Simulation summary

At the r2SCAN meta-GGA level, Co6NiPt (C2/m) shows a DOS at the Fermi level (SOC included) of 0.76 per eV per atom and a cohesive energy per atom with spin-orbit coupling (SOC) of 4.71 eV atom⁻¹. According to r2SCAN meta-GGA, La3PtAu2 (Immm) has a DOS at the Fermi level (SOC included) of 0.61 per eV per atom. At the r2SCAN meta-GGA level, Ba4Ag2Au (C2/m) shows a DOS at the Fermi level (SOC included) of 0.75 per eV per atom. At the r2SCAN+rVV10 level, AmSe2Cl2 (C2/m) shows a DOS at the Fermi level (SOC included) of 0.60 per eV per atom. At the r2SCAN meta-GGA level, Ta3S4 (C2/m) shows a DOS at the Fermi level (SOC included) of 0.42 per eV per atom and a cohesive energy per atom with spin-orbit coupling (SOC) of 5.97 eV atom⁻¹. According to r2SCAN+rVV10, In12Bi3Sb (P4/mmm) has a DOS at the Fermi level (SOC included) of 0.46 per eV per atom. According to r2SCAN meta-GGA, Nb4VW3 (Pmmn) has a DOS at the Fermi level (SOC included) of 0.89 per eV per atom and a cohesive energy per atom with spin-orbit coupling (SOC) of 6.61 eV atom⁻¹. According to r2SCAN meta-GGA, elemental tin (P6_3/mmc) has a DOS at the Fermi level (SOC included) of 0.53 per eV per atom. At the r2SCAN meta-GGA level, TaMo2 (I4/mmm) shows a DOS at the Fermi level (SOC included) of 0.38 per eV per atom. At the r2SCAN meta-GGA level, Na3GaSn3S8 (R-3m) shows a DOS at the Fermi level (SOC included) of 0.26 per eV per atom. At the r2SCAN meta-GGA level, TaVAl (Imma) shows a DOS at the Fermi level (SOC included) of 0.65 per eV per atom and a cohesive energy per atom with spin-orbit coupling (SOC) of 5.50 eV atom⁻¹. According to r2SCAN meta-GGA, YSnS (P4/nmm) has a DOS at the Fermi level (SOC included) of 0.36 per eV per atom. At the r2SCAN+rVV10 level, HgTlPbAs (P3m1) shows a DOS at the Fermi level (SOC included) of 0.36 per eV per atom. At the r2SCAN meta-GGA level, Ba6Au5Bi (Immm) shows a DOS at the Fermi level (SOC included) of 0.71 per eV per atom. At the r2SCAN meta-GGA level, Ba7Ta2Nb4O21 (R-3m) shows a DOS at the Fermi level (SOC included) of 0.14 per eV per atom. At the r2SCAN meta-GGA level, La2TiIr3Ge4 (P-4m2) shows a DOS at the Fermi level (SOC included) of 0.66 per eV per atom. According to r2SCAN meta-GGA, Mg2Ir2In (Immm) has a DOS at the Fermi level (SOC included) of 0.33 per eV per atom. At the r2SCAN meta-GGA level, Mg2PdSn2 (I4_1/amd) shows a DOS at the Fermi level (SOC included) of 0.19 per eV per atom. At the r2SCAN meta-GGA level, YBi12O20 (I23) shows a DOS at the Fermi level (SOC included) of 0.38 per eV per atom. At the r2SCAN meta-GGA level, SrTaS3 (Pnma) shows a DOS at the Fermi level (SOC included) of 0.20 per eV per atom. According to r2SCAN meta-GGA, ScHfMo4 (F-43m) has a DOS at the Fermi level (SOC included) of 0.72 per eV per atom. According to r2SCAN+rVV10, K3Ce2PaS6 (C2/m) has a DOS at the Fermi level (SOC included) of 0.76 per eV per atom. At the r2SCAN meta-GGA level, Ni5Ir (P4/mmm) shows a DOS at the Fermi level (SOC included) of 1.25 per eV per atom and a cohesive energy per atom with spin-orbit coupling (SOC) of 4.82 eV atom⁻¹. According to r2SCAN meta-GGA, YAu3Ga3 (P21/m) has a DOS at the Fermi level (SOC included) of 0.37 per eV per atom.